First-principles data

Crystal & Space group & Method & net spin moment [μB per atom] \\
\hline
LiF & P42/mnm & r²SCAN & 0.00 \\
NaMnSe2 & I-42d & PBE & 0.00 \\
AgMoO2F4 & C2/m & r²SCAN+U & 0.00 \\
LiCoF4 & Cmmm & r²SCAN & 0.00 \\
V3PS3 & P63/m & r²SCAN & 0.00 \\
CuC4N3 & Cc & r²SCAN & 0.00 \\
Cs3AuTe2 & R-3c & r²SCAN & 0.00 \\
ZrVO3(PO4) & P21/c & r²SCAN & 0.00 \\